Simulation summary

With RPBE, we obtain for PtTe (R-3m) a unit-cell volume (hexagonal axes, 12 atoms) of 302.6 Å³ and a volume per atom of 25.22 Å³.